Computed values

Calculations on BeWN2 [P63mc] with r²SCAN yield a m$_{h}$* along the heaviest direction of 0.83 mₑ, a vertical energy spacing from the valence band edge to the next band below of 1.40 eV, a smallest splitting between the lowest and next conduction bands near the conduction band minimum of 0.01 eV and a smallest energy separation to the next band among states near the valence band maximum of 0.94 eV.
Calculations on NaLiMnSe$_{2}$ [P3m1] with r²SCAN yield a m$_{h}$* along the heaviest direction of 3.61 mₑ, a vertical energy spacing from the valence band edge to the next band below of 0.24 eV, a smallest splitting between the lowest and next conduction bands near the conduction band minimum of 0.05 eV and a smallest energy separation to the next band among states near the valence band maximum of 0.04 eV.
Calculations on NaCuHfSe3 [Cmcm] with r²SCAN yield a m$_{h}$* along the heaviest direction of 35.26 mₑ, a vertical energy spacing from the valence band edge to the next band below of 0.27 eV, a smallest splitting between the lowest and next conduction bands near the conduction band minimum of 0.02 eV, a smallest energy separation to the next band among states near the valence band maximum of 0.20 eV, a magnitude of the exchange splitting of the conduction band edge of 0.00 eV and a depth of the highest opposite-spin valence state below the valence band maximum of 0.00 eV.
With r²SCAN, we obtain for Li$_{2}$Ca$_{3}$AgSb$_{3}$ [Amm2] a m$_{h}$* along the heaviest direction of 0.67 mₑ, a vertical energy spacing from the valence band edge to the next band below of 0.21 eV, a smallest splitting between the lowest and next conduction bands near the conduction band minimum of 0.78 eV, a smallest energy separation to the next band among states near the valence band maximum of 0.13 eV and an average effective mass of the heavier carrier of 0.37 mₑ.
With r2SCAN+rVV10, we obtain for LiLu$_{2}$CuTe$_{4}$ [P2$_{1}$/m] a m$_{h}$* along the heaviest direction of 1.40 mₑ, a vertical energy spacing from the valence band edge to the next band below of 0.05 eV, a smallest splitting between the lowest and next conduction bands near the conduction band minimum of 0.00 eV, a smallest energy separation to the next band among states near the valence band maximum of 0.01 eV and a limited conduction-band density-of-states mass of 1.51 mₑ.
Calculations on BaYAgSe$_{3}$ [Cmcm] with r2SCAN+rVV10 yield a m$_{h}$* along the heaviest direction of 1.13 mₑ, a vertical energy spacing from the valence band edge to the next band below of 0.08 eV, a smallest splitting between the lowest and next conduction bands near the conduction band minimum of 0.31 eV, a smallest energy separation to the next band among states near the valence band maximum of 0.00 eV, a magnitude of the exchange splitting of the conduction band edge of 0.00 eV and a depth of the highest opposite-spin valence state below the valence band maximum of 0.00 eV.
Calculations on LiCu5I6 [P3m1] with r2SCAN+D4 (remark: or more) yield a m$_{h}$* along the heaviest direction of 50 mₑ.
Calculations on CaMg$_{5}$SbAs$_{3}$ [P3m1] with r²SCAN (remark: or more) yield a m$_{h}$* along the heaviest direction of 50 mₑ.
Calculations on Ca$_{3}$In$_{2}$As$_{4}$ [Pnnm] with r2SCAN+rVV10 yield a m$_{h}$* along the heaviest direction of 0.73 mₑ, a vertical energy spacing from the valence band edge to the next band below of 0.16 eV, a smallest splitting between the lowest and next conduction bands near the conduction band minimum of 0.15 eV, a smallest energy separation to the next band among states near the valence band maximum of 0.08 eV, a magnitude of the exchange splitting of the conduction band edge of 0.00 eV and a depth of the highest opposite-spin valence state below the valence band maximum of 0.00 eV.
With r2SCAN+rVV10, we obtain for BiSbOS$_{2}$ [P4/nmm] a m$_{h}$* along the heaviest direction of 4.72 mₑ, a vertical energy spacing from the valence band edge to the next band below of 0.21 eV, a smallest splitting between the lowest and next conduction bands near the conduction band minimum of 0.00 eV, a smallest energy separation to the next band among states near the valence band maximum of 0.00 eV and an average effective mass of the heavier carrier of 0.17 mₑ.
Calculations on alpha-dipotassium ditelluride with r2SCAN+rVV10 yield a m$_{h}$* along the heaviest direction of 2.09 mₑ, a vertical energy spacing from the valence band edge to the next band below of 0.00 eV, a smallest splitting between the lowest and next conduction bands near the conduction band minimum of 0.02 eV, a smallest energy separation to the next band among states near the valence band maximum of 0.00 eV, an average effective mass of the heavier carrier of 1.18 mₑ and a contrast between electron and hole directions of 3.0.
With r2SCAN+rVV10, we obtain for Tl2CaO2 [R-3m] a m$_{h}$* along the heaviest direction of 1.12 mₑ, a vertical energy spacing from the valence band edge to the next band below of 1.23 eV, a smallest splitting between the lowest and next conduction bands near the conduction band minimum of 0.50 eV, a smallest energy separation to the next band among states near the valence band maximum of 0.88 eV, a magnitude of the exchange splitting of the conduction band edge of 0.00 eV and a depth of the highest opposite-spin valence state below the valence band maximum of 0.00 eV.
With r2SCAN+rVV10, we obtain for RbFeSe2 [C2/c] a m$_{h}$* along the heaviest direction of 4.74 mₑ, a vertical energy spacing from the valence band edge to the next band below of 0.37 eV, a smallest splitting between the lowest and next conduction bands near the conduction band minimum of 0.03 eV and a smallest energy separation to the next band among states near the valence band maximum of 0.25 eV.
With r²SCAN, we obtain for lithium zinc orthogermanate [Pmn2$_{1}$] a m$_{h}$* along the heaviest direction of 6.26 mₑ, a vertical energy spacing from the valence band edge to the next band below of 0.01 eV, a smallest splitting between the lowest and next conduction bands near the conduction band minimum of 2.92 eV and a smallest energy separation to the next band among states near the valence band maximum of 0.00 eV.
With r2SCAN+rVV10, we obtain for BaPb$_{2}$S$_{3}$ [Cmcm] a m$_{h}$* along the heaviest direction of 0.66 mₑ, a vertical energy spacing from the valence band edge to the next band below of 0.03 eV, a smallest splitting between the lowest and next conduction bands near the conduction band minimum of 0.00 eV, a smallest energy separation to the next band among states near the valence band maximum of 0.00 eV, a magnitude of the exchange splitting of the conduction band edge of 0.00 eV and a depth of the highest opposite-spin valence state below the valence band maximum of 0.00 eV.
With r²SCAN, we obtain for CaBe$_{2}$N$_{2}$ [I4/mcm] a m$_{h}$* along the heaviest direction of 7.95 mₑ, a vertical energy spacing from the valence band edge to the next band below of 0.49 eV, a smallest direct gap between the first and second conduction bands near the band edge of 1.91 eV, a smallest energy separation to the next band among states near the valence band maximum of 0.24 eV, a magnitude of the exchange splitting of the conduction band edge of 0.00 eV and a depth of the highest opposite-spin valence state below the valence band maximum of 0.00 eV.